First-principles data

Within r2SCAN+rVV10, Ho2CTe (P63/mmc) is found to have a B0 of 99 GPa.
Ag3Se3Sn (R-3) was studied in r2SCAN, where its B0 equals 40 GPa.